Calculated properties

crystal	symmetry	case	functional	remark	result
monoclinic HfO<sub>2</sub>	-	In–C complex (In<sub>Hf</sub>–C<sub>O</sub>)	r2SCAN meta-GGA	-	transition level above valence band (0/-3) 2.49 eV
ClHg<sub>2</sub>IS	C2/m	-	HSE06 hybrid DFT	-	computed least direct gap 2.17 eV; computed band gap with spin-orbit coupling 2.00 eV; computed least direct gap with spin-orbit coupling 2.01 eV
Y-Pt-Zn compound Y<sub>2</sub>Pt<sub>4</sub>Zn<sub>5</sub>	Fmmm	-	r2SCAN meta-GGA	-	plasma frequency 3.15 eV; rms Fermi velocity 4.42 ×10⁵ m/s; resistivity times mean free path 25.1 ×10⁻¹⁶ Ω m²; lowest plasma frequency 2.21 eV; highest plasma frequency 4.22 eV; resistivity times mean free path along best axis 16.0 ×10⁻¹⁶ Ω m²
MgZnS2	Pna21	-	DD-RSH-CAM with spin-orbit coupling	-	computed band gap 4.88 eV
Sc-Mn-Rh compound ScMnRh<sub>2</sub>	P4/mmm	-	r2SCAN meta-GGA	-	density 8.36 g/cm³; energy above competing phases -12 meV/atom; cohesive energy 5.33 eV/atom; states at Fermi level 0.39 per eV per atom
stibnite Sb2S3	Pnma	(101) surface, ending in S over S, from the bulk band edges	HSE06 hybrid DFT	-	surface ionization energy 6.29 eV
Li5VO4F	Cc	-	HSE06 hybrid DFT	-	computed band gap 3.00 eV
LaNiGa3	I4mm	-	MACE-MPA-0 (machine-learned potential)	-	lowest optical phonon at the zone centre (negative if imaginary) 79.95 cm⁻¹
zinc-blende AlAs	F-43m	H–Si complex (H<sub>i</sub>–Si<sub>Al</sub>)	HSE06 hybrid DFT	shallow levels aren't counted	highest stable charge 2 e; lowest stable charge 0 e
C<sub>7</sub>H<sub>13</sub>NO<sub>8</sub>	P2<sub>1</sub>	-	r²SCAN+rVV10	-	electrons per atom (filled shells, N 2p) 3.9; band centre from the valence band top (filled shells, N 2p) -7.08 eV
Au-In-Bi compound Au<sub>2</sub>InBi	P4/mmm	-	PBEsol+D3	-	density of states within about 0.2 eV of the Fermi level 0.437 states/eV per atom; mean Fermi velocity 9.893 10⁵ m/s
cesium magnesium cadmium chloride (Cs<sub>3</sub>Mg<sub>2</sub>CdCl<sub>9</sub>)	P-3m1	-	HSE06 hybrid DFT	-	computed band gap 4.63 eV
amorphous Y<sub>0.7</sub>Hf<sub>0.3</sub>O<sub>1.41</sub>N<sub>0.16</sub> on a 4H-SiC substrate	-	-	dielectric-dependent PBE0	a learned potential made the glass	computed insulator gap 5.026 eV
NaCuO2	C2/m	-	r2SCAN meta-GGA	-	elastic constant (C46) 21.1 GPa
Li2MnV(PO4)2	P21/m	-	r²SCAN+U	-	distance to the next valence band of its spin 0.04 eV
Ga4AlBAs6	P3m1	-	DFT (PBEsol)	-	shear modulus (Hill average) 44.65 GPa; Young's modulus (Hill average) 111.9 GPa; elastic constant C11 136.3 GPa; elastic constant C12 46.66 GPa; elastic constant C13 37.56 GPa; elastic constant C33 164.1 GPa